Computed values

According to DFT (r2SCAN), Y3Au7In2 (space group #71) has a cell volume (Z = 2) of 495.6 Å³ and a volume per atom of 20.65 Å³.
At the vdW-DF2 level, Cs2PdF3Br (space group #38) (remark: doubtful: it relaxed to a cell whose proportions differ from the given one's by over 8%) shows a volume of the unit cell (Z = 2) of 382.5 Å³.
According to r²SCAN+rVV10, Ba12Ag6Sn (space group Im-3) has a unit cell volume (38 atoms) of 1540 Å³.
At the DFT (PBEsol) level, InGa6As5P2 (space group #44) shows a cell volume of 634.2 Å³ and a number of formula units Z of 2.
At the r²SCAN+rVV10 level, Rb2TeI2Cl4 (space group #2) shows a conventional cell volume (Z = 1) of 310.1 Å³.
At the r²SCAN+rVV10 level, TiCuSn (space group P63mc) shows a cell volume (Z = 2) of 99.36 Å³.
According to DFT (PBEsol), TaWC (space group #156) has a unit-cell volume (Z = 1) of 38.77 Å³.
At the SevenNet-l3i5 (machine-learned potential) level, Ba2O (space group P4/nmm) (remark: doubtful: it relaxed to a cell whose proportions differ from the given one's by over 8%) shows a unit-cell volume of 247.8 Å³, a number of formula units Z of 2 and a volume per atom of 41.30 Å³.
According to DFT (PBEsol), RuTeSe (space group #31) has a unit cell volume (Z = 2) of 121.3 Å³ and a volume per atom of 20.22 Å³.
According to MACE-MPA-0 (machine-learned potential), AlCrRh4Ga2 (space group #123) has a unit cell volume of 111.2 Å³ and a number of formula units Z of 1.
According to PET-OMAD-S (machine-learned potential), Cu2PdZn4 (space group #139) has a cell volume V of 199.0 Å³, a number of formula units Z of 2 and a volume per atom of 14.21 Å³.
At the SevenNet-0 (machine-learned potential) level, SnTe (space group #194) shows a unit cell volume of 133.5 Å³, a number of formula units Z of 2 and a volume per atom of 33.37 Å³.
At the HSE06+D3 level, Heusler Mn2VGa (space group Fm-3m) shows a cell volume V (Z = 4) of 228.0 Å³.
According to MACE-MPA-0 (machine-learned potential), CdPbS2 (space group #115) has a volume of the conventional unit cell of 123.7 Å³ and a number of atoms in the cell of 4.
At the WC level, cubic perovskite CaNbO3 (space group Pm-3m) shows a volume of the unit cell of 63.54 Å³ and a number of atoms in the cell of 5.
According to DFT (PBE), NiWTe (space group #11) has a conventional cell volume (12 atoms) of 241.4 Å³.
According to DFT (PBEsol), Na2MgSnSe4 (space group #121) has a unit-cell volume (16 atoms) of 386.7 Å³.
At the DFT (r2SCAN) level, K2SrCu3F12 (space group #166) shows a unit cell volume (hexagonal axes, 54 atoms) of 770.0 Å³.
At the DFT (PBE) level, body-centered cubic Au shows a unit cell volume of 36.58 Å³, a number of atoms in the cell of 2 and a volume per atom of 18.29 Å³.
According to r²SCAN+SOC, LaAuGa6 (space group P4/mmm) has a cell volume V of 157.0 Å³ and a number of formula units Z of 1.
According to DFT (r2SCAN), Cu3SbSe4 (space group #121) has a volume of the unit cell (16 atoms) of 362.1 Å³.
According to r²SCAN+rVV10, ordered Hf0.5Zr0.5S2 (space group #10) has a volume of the unit cell (12 atoms) of 274.5 Å³.
According to DFT (PBE), BaSrTi2O6 (space group #6) has a volume of the conventional unit cell (10 atoms) of 128.3 Å³.
At the DFT (r2SCAN) level, La3YSb2 (space group #115) shows a unit cell volume of 196.1 Å³ and a number of atoms in the cell of 6.